Calculated properties

DFT (r2SCAN) gives tetragonal Cr₅B₃ in I4/mcm a Cr 3d contribution to N(E_F) in states per eV per Cr atom of 1.05 and a B 2p contribution to N(E_F) in states per eV per B atom of 0.081.